According to r²SCAN, rock-salt TiN (space group Fm-3m, No. 225) has an α²F-weighted log-average phonon energy from r2SCAN of 33.6 meV, a r2SCAN London penetration depth λL in the clean limit of 33 nm, a coherence length ξ of the defect-free superconductor calculated with the r2SCAN functional of 49 nm, a relative spread of the superconducting gap Δk across the Fermi surface in r2SCAN of 36 % and a r2SCAN-calculated λ × mean-squared phonon energy of 1271 meV².